Calculations on rhombohedral SrY₃(BO₃)₄ (No. 155) with r²SCAN yield an electrons per atom (filled shells, Y 4d) of 1.1, a band centre from the Fermi level (filled shells, Y 4d) of -3.07 eV, an electrons per atom (filled shells, B 2p) of 1.0, a band centre from the Fermi level (filled shells, B 2p) of -4.11 eV, an electrons per atom (filled shells, O 2p) of 4.9 and a band centre from the Fermi level (filled shells, O 2p) of -2.49 eV. With r²SCAN, we obtain for tetragonal BeAl₂S₄ (No. 121) an electrons per atom (filled shells, Al 3p) of 1.6, an electrons per atom (filled shells, S 3p) of 4.7 and a band centre from the valence band top (filled shells, S 3p) of -2.20 eV. Calculations on LuIn(BO3)2 (R-3) with r²SCAN yield an electrons per atom (filled shells, In 5p) of 0.7, a band centre from the valence band top (filled shells, In 5p) of -4.02 eV, an electrons per atom (filled shells, B 2p) of 1.0, a band centre from the valence band top (filled shells, B 2p) of -4.46 eV, an electrons per atom (filled shells, O 2p) of 4.9 and a band centre from the valence band top (filled shells, O 2p) of -2.79 eV. With r²SCAN+rVV10, we obtain for Ba6N3IBr2 (P-3m1) an electrons per atom (filled shells, Ba 5p) of 6.0, a band centre from the valence band top (filled shells, Ba 5p) of -12.66 eV, an electrons per atom (filled shells, N 2p) of 4.8, a band centre from the valence band top (filled shells, N 2p) of -0.51 eV, an electrons per atom (filled shells, I 5p) of 5.7 and a band centre from the valence band top (filled shells, I 5p) of -3.34 eV. Calculations on tetragonal CrMnAs (No. 129) with r²SCAN yield an electrons per atom (filled shells, As 4p) of 4.2 and a band centre from the Fermi level (filled shells, As 4p) of -4.40 eV. With r²SCAN, we obtain for tetragonal PdZnAl₄ (No. 141) an electrons per atom (filled shells, Pd 4d) of 9.3, a band centre from the Fermi level (filled shells, Pd 4d) of -4.53 eV, an electrons per atom (filled shells, Zn 3d) of 9.9, a band centre from the Fermi level (filled shells, Zn 3d) of -8.08 eV, an electrons per atom (filled shells, Al 3p) of 2.2 and a band centre from the Fermi level (filled shells, Al 3p) of -3.51 eV. Calculations on tetragonal Ni₂Pt (No. 141) with r²SCAN yield an electrons per atom (filled shells, Ni 3d) of 8.7, a band centre from the Fermi level (filled shells, Ni 3d) of -2.21 eV, an electrons per atom (filled shells, Pt 5d) of 9.0 and a band centre from the Fermi level (filled shells, Pt 5d) of -3.84 eV. Calculations on tetragonal K₄OI₂ (No. 139) with r²SCAN+rVV10 yield an electrons per atom (filled shells, K 3p) of 6.0, a band centre from the valence band top (filled shells, K 3p) of -14.16 eV, an electrons per atom (filled shells, O 2p) of 5.4, a band centre from the valence band top (filled shells, O 2p) of -0.45 eV, an electrons per atom (filled shells, I 5p) of 5.7 and a band centre from the valence band top (filled shells, I 5p) of -3.47 eV.